Simulation summary

Formula, Space group, Functional, Result, experiment
fluorite-type stannic oxide, -, DFT-r2SCAN, frequency of the lowest Γ-point optical mode (negative values denote imaginary frequencies) 319.8 cm-1, -
Ag2HgI4, P21/m, DFT-r2SCAN, density 5.77 g/cm^3; cohesive energy 1.89 eV atom⁻¹, Ag2HgI4 (α (tetragonal)): density 6.02 g/cm³
monoclinic CrSi2O5(OH), "C2, monoclinic", r2SCAN+U, density 3.03 g/cm^3; energy above the convex hull of competing phases 9 meV per atom, -
orthorhombic HgZn4Se4Te, "Imm2, orthorhombic", DFT-PBE, volume 26 A^3/atom, -